According to DFT-r2SCAN, orthorhombic GaPtSc (space group Pnma) has a cell volume (Z = 4) of 206.9 Å³.
At the DFT-r2SCAN level, monoclinic In₂AlGaAs₂PSb (space group Pm) shows a cell volume of 211.7 Å³, a number of atoms in the cell of 8 and a volume per atom of 26.47 Å³.